Computed values

With r2SCAN+rVV10 and PBEsol+U, we obtain for monoclinic AgInMnTe3 (space group Cm) (remark: signs depend on the cell's orientation) a piezoelectric modulus d11 of -2.1 pC/N, a piezoelectric modulus d12 of 1.0 pC/N, a piezoelectric modulus d13 of 0.5 pC/N, a piezoelectric modulus d15 of 4.3 pC/N, a piezoelectric modulus d24 of -1.3 pC/N and a piezoelectric modulus d26 of 0.1 pC/N. Calculations on tetragonal BaHfS4Sr (space group I4mm) with r2SCAN+rVV10 yield a density ρ of 4.78 g/cm^3. Calculations on cubic AlIn3O6 (space group Ia-3) with r2SCAN+rVV10 yield a density ρ of 6.56 g/cm^3, an energy above the lowest-energy combination of other phases of 68 meV per atom and a cohesive energy per atom of 5.08 eV atom⁻¹. With r2SCAN meta-GGA, we obtain for cubic AgCu4Y (space group F-43m) a ΔEf of -0.22 eV atom⁻¹. With r2SCAN meta-GGA, we obtain for a (210) slab of monoclinic As3Fe4Ge (space group Pm) a surface formation energy of 1.07 J/m2. With r2SCAN meta-GGA, we obtain for tetragonal NiRh2Zn (space group I-4m2) a color coordinate L* of 87, a CIELAB a* of -1, a CIELAB b* (+ yellow, − blue) of 1 and a CIELAB chroma of 2. Calculations on tetragonal BaS4Sr3 (space group P4/mmm) with r2SCAN meta-GGA yield a harmonic mean of the directional hole effective masses of 0.580 mₑ. With r2SCAN meta-GGA, we obtain for tetragonal NbPdZn2 (space group P4/mmm) a mean atomic volume of 14.9 A^3/atom. Calculations on tetragonal Ca2Ge4IrRh3 (space group P-4m2) with r2SCAN meta-GGA yield a ΔEf of -0.84 eV atom⁻¹. Calculations on Ni13Ga5 (space group C2/m) with r2SCAN meta-GGA yield an average Ni Bader charge of -0.16 e and an average Ga Bader charge of 0.40 e. Calculations on monoclinic CoN5Ti2W (space group C2/m) with r2SCAN meta-GGA (remark: the magnetic order is undecided) yield a maximum on-site magnetic moment of 1.26 μ_B, a Js of 0.00 T, a spin polarization ratio at the Fermi energy (absolute value) of 0.00 % and an energy advantage of parallel spin alignment over the best alternative arrangement of -2 meV per magnetic atom. With r2SCAN meta-GGA, we obtain for tetragonal CeIrMnSi2 (space group I-4m2) a ρλ along the worst axis of 30.4 ×10⁻¹⁶ Ω m². With r2SCAN+U, we obtain for monoclinic Mn2Na2O7Si2 (space group P21/c) an energy above the convex hull of 3 meV per atom and a density ρ of 3.23 g/cm^3. With AM05, we obtain for orthorhombic LuN2Sc (space group Cmmm) a DOS within ~0.4 eV of EF of 0.051 states/eV per atom. Calculations on rhombohedral Al5As5B2P2 (space group R3m) (+2% (0001) biaxial strain) with r2SCAN meta-GGA yield an a of 3.876 Å, a c-axis lattice parameter of 65.32 Å, a density ρ of 3.477 g/cm^3, an average nearest-neighbor distance ⟨dNN⟩ of 2.295 Å, a shortest P–X distance (X in the first shell) of 2.313 Å and a longest P–neighbour distance in the first coordination sphere of 2.371 Å. Calculations on tetragonal CdMgTe4Zn2 (space group I-42m) with r2SCAN+rVV10 and r2SCAN yield a Froehlich coupling parameter of the electron polaron of 0.349, an electron-polaron binding energy Eb of 8.8 meV, an e⁻ polaron eff. mass of 0.14 mₑ, a Fröhlich polaron coupling constant for holes of 0.687 and a hole polaron stabilization energy of 17 meV. Calculations on MnCoPd2Ni8 (space group P-1) (+0.8% biaxial strain in the (001) plane) with r2SCAN meta-GGA yield a mean atomic volume of 11.8 A^3/atom. With r2SCAN meta-GGA, we obtain for rhombohedral Ba6IrPt2 (space group R-3) a Ba 5d partial density of states at the Fermi level per eV per Ba atom of 0.67, an Ir 5d partial density of states at the Fermi level per eV per Ir atom of 0.22 and a Pt 5d partial density of states at the Fermi level per eV per Pt atom of 0.054. With r2SCAN meta-GGA, we obtain for xenotime-type LuO4P a Froehlich coupling parameter of the electron polaron of 2.07, an electron-polaron binding energy Eb of 141 meV, an e⁻ polaron eff. mass of 0.71 mₑ, a Fröhlich polaron coupling constant for holes of 5.58 and an average longitudinal optical (LO) phonon energy of 67 meV. With r2SCAN meta-GGA, we obtain for orthorhombic CoMnNi3Pt4 (space group Imm2) (+2% (001) biaxial strain) a DOS within ~0.2 eV of EF of 0.786 states/eV per atom, a DOS spin polarization near EF of -35.50 %, a largest atomic spin magnetic moment of 3.905 μ_B, an energy difference ΔE with respect to the unstrained lattice of 11.57 meV per atom and an avg. in-plane stress (+ = tension) of 6.712 GPa. Calculations on KHgSb (space group P63/mmc) with r2SCAN+rVV10 yield a density ρ of 5.99 g/cm^3, an energy above the lowest-energy combination of other phases of -53 meV per atom, a cohesive energy per atom of 1.93 eV atom⁻¹ and a N(EF) of 0.03 per eV per atom. With r2SCAN meta-GGA, we obtain for Sc2O(TeO3)2 (space group C2/c) a calculated minimum direct band gap with spin-orbit coupling of 3.97 eV. Calculations on cubic NbSnTiV (space group F-43m) with r2SCAN meta-GGA yield a N(EF) including spin-orbit coupling of 0.08 per eV per atom. With r2SCAN meta-GGA, we obtain for neutral V_Rb in monoclinic F6HoKRb2 (space group P21/c) (under rubidium-rich conditions) an E_f (unrelaxed) of 7.57 eV. Calculations on orthorhombic LiZn(CO3)(OH) (space group Pmn21) with r2SCAN meta-GGA yield a shear modulus G of 16.8 GPa, a Young's modulus E of 46.2 GPa, a ν of 0.37, a density ρ of 2.98 g/cm^3, a modulus of hydrostatic compression of 58.5 GPa and an AU of 4.0. With r2SCAN+rVV10, we obtain for Y8SiTe4Se3 (space group R-3m) a shear modulus G of 42.4 GPa, a Young's modulus E of 106 GPa, a ν of 0.25, a density ρ of 5.82 g/cm^3, a modulus of hydrostatic compression of 72.3 GPa and an AU of 1.3. Calculations on rhombohedral As3Cd3Cu9S13Sn (space group R3) (temperature: 300) with Boltzmann equation in PET-MAD, on a structure that the potential relaxed and DFT didn't yield a direction-averaged lattice thermal conductivity at room temperature from the phonon BTE with a machine-learning interatomic potential of 0.57 W m-1 K-1, a BTE-calculated κ_latt in the direction of easiest heat flow at room temperature (ML interatomic potential) of 0.63 W m-1 K-1, a LTC in the most thermally resistive direction at room temperature from the phonon Boltzmann equation with MLIP force constants of 0.54 W m-1 K-1, an anisotropy factor κ_lat(max)/κ_lat(min) at room temperature from the BTE with MLIP force constants of 1.15, an isotopically pure mean κL at room temperature (MLIP, BTE) of 0.57 W m-1 K-1 and an average phonon linewidth-to-frequency ratio at room temperature from the Boltzmann transport equation with a machine-learned interatomic potential of 6.49 %. Calculations on trigonal Se2Sr3Te (space group P-3m1) with r2SCAN+rVV10 yield an average on-site harmonic force constant for strontium of 73 N/m, an average on-site harmonic force constant for tellurium of 77 N/m and an average on-site harmonic force constant for selenium of 69 N/m. Calculations on orthorhombic CuNa3Te2 (space group Pnma) with r2SCAN's bands fitted to HSE06's (with spin-orbit coupling) yield a SOC-included HSE06 gap of the input bands of 1.60 eV. With r2SCAN meta-GGA, we obtain for LaAgO2 (space group R-3m) a mean atomic volume of 19.4 A^3/atom. With r2SCAN meta-GGA, we obtain for tetragonal Mn2O3Pr2Se2 (space group I4/mmm) a one-dimensional r.m.s. amplitude of vibration of praseodymium atoms at 0 K of 0.034 Å, a one-dimensional r.m.s. amplitude of vibration of manganese atoms at 0 K of 0.054 Å, a one-dimensional r.m.s. amplitude of vibration of oxygen atoms at 0 K of 0.060 Å and a one-dimensional r.m.s. amplitude of vibration of selenium atoms at 0 K of 0.044 Å. With r2SCAN meta-GGA, we obtain for monoclinic Ga2La8Pd (space group C2/m) a lanthanum 5d occupation number per atom of 2.2, a centre of gravity of the occupied La 5d states with respect to the Fermi energy of -1.26 eV, a lanthanum 4f occupation number per atom of 0.1, a centre of gravity of the occupied La 4f states with respect to the Fermi energy of -0.98 eV, a palladium 4d occupation number per atom of 9.2 and a centre of gravity of the occupied Pd 4d states with respect to the Fermi energy of -3.51 eV.